LaHfN₂ in No. 194 by r²SCAN -> total magnetic moment per formula unit 0.00 μB
Li₃SrCuTe₃ in No. 160 by r2SCAN+rVV10 -> magnetic moment 0.00 μB/formula unit